Computed values

CeMo2Si2C (P4/mmm) was studied in DFT (r2SCAN), where its N_5d(E_F) of Ce in states/(eV·Ce atom) equals 0.26, its N_4f(E_F) of Ce in states/(eV·Ce atom) equals 1.01, its N_4d(E_F) of Mo in states/(eV·Mo atom) equals 0.57, its N_3p(E_F) of Si in states/(eV·Si atom) equals 0.12 and its N_2p(E_F) of C in states/(eV·C atom) equals 0.11.
Within DFT (r2SCAN), LaCu4GeP2 (P4/nmm) is found to have a Drude plasma frequency of 4.35 eV, an rms electron group velocity at E_F of 6.46 ×10⁵ m/s, a ρ_0 × λ of 17.8 ×10⁻¹⁶ Ω m², an ω_p,min of 4.16 eV, a maximum plasma energy ħω_p of 4.44 eV and a ρ × λ (best axis) of 17.4 ×10⁻¹⁶ Ω m².
RbPaPuO6 (Imma) was studied in DFT (r2SCAN), where its E(VB) − E(VB−1) in the spin channel of the valence-band maximum equals 0.01 eV.
Sr2PtGa3 (P-6m2) was studied in DFT (r2SCAN), where its unscreened free-carrier plasma energy ħω_p equals 4.71 eV, its smallest eigenvalue of the unscreened plasma frequency tensor equals 2.43 eV, its first (lowest) plasmon energy equals 11.37 eV, its solar absorptivity of the opaque material equals 47 %, its light transmittance τ_v of a 10 nm layer equals 25 % and its spectral extent of optical hyperbolicity equals 0.44 eV.
Sc2Hg3Sb4 (P-43m) was studied in DFT (r2SCAN), where its hole conductivity effective mass (directional harmonic mean) equals 0.137 m_0.
Within DFT (r2SCAN), Ca7Hf(BO3)6 (R-3) is found to have a B_0 of 105 GPa.
Ni9Ge2Si (P4/mmm) was studied in DFT (r2SCAN), where its reflectance at a wavelength of 450 nm equals 60 %, its reflectance at a wavelength of 550 nm equals 69 %, its reflectance at a wavelength of 633 nm equals 71 % and its reflectance at a wavelength of 650 nm equals 71 %.
Within DFT (r2SCAN), PbZrO3 (lead zirconium oxide) (Pbam) is found to have a pressure shift rate of the highest-frequency vibrational mode of 5.7 cm-1/GPa, a mode Grüneisen parameter of the highest-frequency phonon of 0.89 and an elastic bulk modulus of 123 GPa. In the lab, it shows a bulk modulus of 102 GPa.
CsCe(CN2)2 (C2/c) was studied in DFT (r2SCAN), where its volumetric mass density equals 3.70 g/cm³, its decomposition energy (negative if stable) equals -45 meV/atom and its E_coh equals 5.71 eV/atom.
the BaAuScTe3(001) surface (P21/m) (terminated by Te over Te and Sc) was studied in r²SCAN+rVV10, where its vertical relaxation of surface tellurium (negative towards the centre of the slab) equals 0.07 Å.
HfSnS3Se (Pm) was studied in vdW-DF2 (remark: doubtful: this method may have relaxed the cell to another structure than the given one), where its heat of formation equals -0.97 eV/atom.
The Vac_Au defect in AgAuIn2O4 (P-6m2) was studied in r²SCAN with HSE06 band edges, where its number of unpaired electrons (q = 0) equals 1 and its number of unpaired electrons (q = -1) equals 0.00.
Within r²SCAN+rVV10, Cs2SiS3 (C2/m) is found to have an average phonon frequency of the Cs atoms of 56 cm^-1, an average phonon frequency of the Si atoms of 386 cm^-1 and an average phonon frequency of the S atoms of 222 cm^-1.
BaRuSi (P4/nmm) was studied in DFT (r2SCAN), where its elastic stiffness constant C11 equals 112 GPa, its elastic stiffness constant C12 equals 25.4 GPa, its elastic stiffness constant C13 equals 5.9 GPa, its elastic stiffness constant C33 equals 17.3 GPa, its elastic stiffness constant C44 equals 4.2 GPa and its elastic stiffness constant C66 equals 54.4 GPa.
Within HSE06 with spin–orbit coupling, conduction-band electrons in BaSrHfZrO6 (P21) is found to have a 600 K Seebeck coefficient when doped to 1e+18 carriers per cubic centimeter of -604 uV/K, a 600 K Seebeck coefficient when doped to 1e+19 carriers per cubic centimeter of -408 uV/K, a 600 K Seebeck coefficient when doped to 1e+20 carriers per cubic centimeter of -228 uV/K and a 600 K Seebeck coefficient when doped to 1e+21 carriers per cubic centimeter of -95 uV/K.
Within r²SCAN+rVV10, Na5Ge2Se5 (P-1) is found to have a mean atomic volume of 24.7 Å^3/atom.
Cu6CoO8 (Fm-3m) was studied in r²SCAN+U, where its magnetic polarization J equals 0.063 T and its spin polarization at E_F equals 100 %.
Within r²SCAN+rVV10, SbCl3F2 (antimony trichloride difluoride) (I-4) is found to have a heat of formation of -1.54 eV/atom.
The (10-10) surface of Zr5CuSb3 (P63/mcm) was studied in DFT (r2SCAN), where its γ_surf equals 1.24 J m-2.
Within hybrid DFT (HSE06), Ag2Cu2Sn (I4mm) is found to have a mean atomic volume of 16.9 Å^3/atom.
an YIn contact on diamond(111) was studied in DFT (r2SCAN), where its interfacial energy equals 3.10 J m-2.
BaAgSb (P63/mmc) was studied in hybrid DFT (HSE06), where its electronic part of the relative permittivity (ε_el) equals 11.5, its optical index n equals 3.39, its birefringence equals 0.658, its R (below E_g) equals 0.296 and its α_el equals 17.3 Å³ per formula unit.
Within DFT (r2SCAN), BaAu2In (P63/mmc) is found to have a mean atomic volume of 27.8 Å^3/atom.
Within r²SCAN with spin–orbit coupling, C11H9N3O2 (P21) is found to have a SOC-corrected r2SCAN band gap of 1.70 eV.
Within DFT (r2SCAN), LiScO2 (R-3m) is found to have a mean atomic volume of 10.1 Å^3/atom.
AgInSnBr6 (P42nm) was studied in r²SCAN+rVV10, where its V_zz(Ag) equals 1.24 ×10²¹ V/m², its EFG asymmetry parameter η at the Ag site equals 0.81, its V_zz(In) equals -1.19 ×10²¹ V/m², its EFG asymmetry parameter η at the In site equals 0.71, its In quadrupolar coupling constant C_Q (absolute value) equals 22.3 MHz and its In NQR frequency ν_NQR (highest line) equals 3.55 MHz.
Zr3PbO (Cmcm) was studied in DFT (r2SCAN), where its D(E_F) with spin-orbit interaction equals 0.72 per eV per atom.
InGe2SbTe6 (R3) (temperature: 300) was studied in r²SCAN+rVV10, where its c-axis lattice thermal conductivity at 300 K from the Boltzmann transport equation with r2SCAN equals 0.74 W/(m K).
The N_Te defect in Mg3Te2Se (Cc) (at (0.39, 0.25, 0.64), Wyckoff 4a) was studied in r²SCAN+rVV10 with HSE06 band edges (remark: further charges may be stable), where its (0/-) charge transition level above the VBM equals 0.81 eV and its (0/-) charge transition level below the CBM equals 2.39 eV.
Sr2PdPt3Sb4 (P-4m2) was studied in DFT (r2SCAN), where its NN Pt–Sb separation equals 2.64 Å, its NN Pd–Sb separation equals 2.71 Å and its NN Sr–Pd separation equals 3.47 Å.
Within DFT-PBEsol, CaZnP (C2/m) (remark: without LO-TO splitting) is found to have a highest-frequency Γ mode without LO–TO splitting of 289 cm^-1.
Within DFT (r2SCAN), Sr2Cu(SeO3)3 (P-1) is found to have a B_0 of 48 GPa.